Computed values

Calculations on a complex of an Y atom occupying a Hf lattice site and a P atom occupying a Si lattice site in zircon-type HfSiO$_{4}$ with HSE06 (remark: shallow levels aren't counted) yield a highest stable q of 1 e.